Simulation summary

cubic MgZrN₂ [Fd3̄m] by r²SCAN -> crystallographic density Dx 5.18 g/cm^3, signed distance to the hull of all other phases (positive above) 16 meV/atom, crystal binding energy relative to isolated atoms 5.84 eV atom⁻¹
Hf3Ni3Sb4 [I-43d] by PBE -> crystallographic density Dx 10.55 g/cm^3, signed distance to the hull of all other phases (positive above) -71 meV/atom, crystal binding energy relative to isolated atoms 4.98 eV atom⁻¹
Ti4Hg2ON [P-3m1] by r²SCAN -> crystallographic density Dx 9.10 g/cm^3, signed distance to the hull of all other phases (positive above) 43 meV/atom, crystal binding energy relative to isolated atoms 4.68 eV atom⁻¹, density of states at the Fermi energy 0.41 per eV per atom
orthorhombic Tl₂TiO₃ [Pnma] by r²SCAN -> crystallographic density Dx 7.19 g/cm^3, signed distance to the hull of all other phases (positive above) 82 meV/atom, crystal binding energy relative to isolated atoms 4.89 eV atom⁻¹